| Formula | Symmetry | Case | Functional | Result |
|---|---|---|---|---|
| C7H9ClN4O2 | P-1 | - | r²SCAN+rVV10 | ΔEf -0.12 eV per atom |
| C6H8O4Zn | P-1 | electrons | HSE06+SOC | thermopower S with 1e+18 carriers/cm³ at 300 K -670 μV K⁻¹; thermopower S with 1e+19 carriers/cm³ at 300 K -472 μV K⁻¹; thermopower S with 1e+20 carriers/cm³ at 300 K -280 μV K⁻¹; thermopower S with 1e+21 carriers/cm³ at 300 K -116 μV K⁻¹ |